Computed values

Formula & Symmetry & System & Functional & Calculated bandgap energy [eV] \\
\hline
LiAuF₅ & P1̄ & - & DFT (r2SCAN) & 1.61 \\
Cs₂Au₂HgBi₂ & C2/m & - & hybrid DFT (HSE06) & 1.76 \\
Mg₂ScPd₃ & P4/mmm & - & rev-vdW-DF2 & 0.00 \\
Ir₃Zn₂ & R3̄m & - & DFT (r2SCAN) & 0.00 \\
Ni₁₂In₂AlGa & I4/mmm & - & DFT (r2SCAN) & 0.00 \\
C9H8Cl2O & P21/c & - & hybrid DFT (HSE06) & 3.75 \\
Na₂PdP₂ & Cmcm & NM calculation & r2SCAN+rVV10 & 0.00 \\
TlBiO₃ & R3c & - & rev-vdW-DF2 & 1.54 \\